First-principles data

Cs₂Cd(SeO₃)₂ (R3̄m, No. 166), conduction electrons by HSE06 + SOC -> absolute Seebeck coefficient S(T = 600 K) at doping level N = 1e+18 cm⁻³ -555 μV/K, absolute Seebeck coefficient S(T = 600 K) at doping level N = 1e+19 cm⁻³ -358 μV/K, absolute Seebeck coefficient S(T = 600 K) at doping level N = 1e+20 cm⁻³ -173 μV/K, absolute Seebeck coefficient S(T = 600 K) at doping level N = 1e+21 cm⁻³ -46 μV/K
SrAg₅In (I4̄m2, No. 119) by r²SCAN -> L* 88, colour parameter a* 0.00, b* value 8, metric chroma C*ab 8
Y2RuAu (P4/mmm), Au and Ru on each other's sites, charge: 0 by r²SCAN -> formation energy of a pair of neighbouring anti-site defects 0.76 eV
SrCuZnF₆ (C2, No. 5) by r²SCAN -> magnetisation μ0M 0.095 T
Sr₂CoTaO₆ (Fm3̄m, No. 225), conduction electrons by r²SCAN+U + SOC -> absolute Seebeck coefficient S(T = 600 K) at doping level N = 1e+18 cm⁻³ -732 μV/K, absolute Seebeck coefficient S(T = 600 K) at doping level N = 1e+19 cm⁻³ -534 μV/K, absolute Seebeck coefficient S(T = 600 K) at doping level N = 1e+20 cm⁻³ -336 μV/K, absolute Seebeck coefficient S(T = 600 K) at doping level N = 1e+21 cm⁻³ -143 μV/K
LiTl₂SrBr₅ (Cmc2₁, No. 36) by HSE -> computed bandgap 3.82 eV
SbBO₃ (P1̄, No. 2) by r²SCAN+rVV10 -> mean atomic volume 13.0 Å3/atom
Fm-3m Cs2PbCl6(110) on Pn-3m Cu2O(110) by r²SCAN+rVV10 with HSE06 band edges -> valence band step from the substrate to the film -1.56 eV, conduction band step from the substrate to the film -1.09 eV
Ba₄Ag₂N (P2₁/m, No. 11), (010)-oriented surface, 11.5 Å slab by r²SCAN+SOC (remark: doubtful: it includes the strain energy of another functional's geometry) -> surface formation energy 0.33 J/m^2
B2 MnPd, point defect Na_Pd, substituted fraction x = 1/16 by PBEsol+DMFT -> max. long-lived d moment (PM state) 3.968 μB, maximum equal-time d-shell moment 4.043 μB
BaY₂Si₃O₁₀ (P2₁/m, No. 11) by r²SCAN shifted to the HSE06 gap -> direct absorption edge (α = 1 μm⁻¹) 7.19 eV, computed absorption onset energy minus bandgap 0.52 eV, direct absorption edge (α = 10 μm⁻¹) 7.84 eV, direct-transition absorption coefficient α(589 nm) 0.00 per μm, ideal solar cell efficiency for a 0.5 μm thick absorber with direct absorption only 0.0 %
LiEuP4O12 (C2/c) by r²SCAN -> rms vibrational amplitude of lithium along a single axis at T = 0 K 0.082 Å, rms vibrational amplitude of europium along a single axis at T = 0 K 0.034 Å, rms vibrational amplitude of phosphorus along a single axis at T = 0 K 0.042 Å, rms vibrational amplitude of oxygen along a single axis at T = 0 K 0.061 Å
NaHf₂N₃ (P3̄m1, No. 164) by r²SCAN -> mean electronic dielectric constant ε∞ 6.777, directionally averaged long-wavelength refractive index 2.603, birefringence Δn (ne − no) -0.687
Li₁₇MgFe₁₈Se₂₀S₁₆ (I4̄, No. 82) by r²SCAN+rVV10 -> computed bandgap 0.00 eV
Li(NH₃)BH₄ (Pnma, No. 62) by r²SCAN+rVV10 (remark: has imaginary modes; without LO-TO splitting) -> top zone-centre optical mode 3551 cm⁻¹
Ca₃Ag₄Zn₄ (C2/m, No. 12) by r²SCAN -> Fermi-level density of states 0.46 per eV per atom
Mg₆S₄SeTe (Cm, No. 8) by PET-OMat-S (machine-learned potential) -> formation enthalpy -1.27 eV atom⁻¹
Fe₆GaGe (P4/mmm, No. 123) by r²SCAN -> average Bader volume of Fe 11.5 Å3, average Bader volume of Ga 13.1 Å3, average Bader volume of Ge 14.8 Å3
Ni2SiP (Pmmn) by r²SCAN -> width of the hyperbolic region 0.00 eV, ⟨ε2^inter⟩ (800–2500 nm) 24
tetragonal TiAl(110) contact to tetragonal AlGaAs₂(001) [zincblende (100)] by r²SCAN+rVV10 with HSE06 band edges (remark: this method failed a lab check: a barrier's change between two metals on one substrate) -> Schottky barrier Φn 1.31 eV, Schottky barrier Φp 0.44 eV
La₃Cu₂Sn₇ (Cmmm, No. 65) by r²SCAN -> reflectivity at 450 nm 56 %, reflectivity at 550 nm 57 %, reflectivity at 633 nm 60 %, reflectivity at 650 nm 60 %
ZrTi₂Pd₃Si₃ (P3m1, No. 156) by GGA-PBEsol -> lowest Γ-point phonon frequency excluding acoustic modes (imaginary reported as negative) 83.72 cm⁻¹
CaBiGaO₅ (C2/c, No. 15) by r²SCAN -> electron effective mass 0.40 m0
CuMg₃₀VO₃₂ (Pmmm, No. 47) by HSE -> magnitude of the largest V magnetic moment within atomic spheres 1.51 μB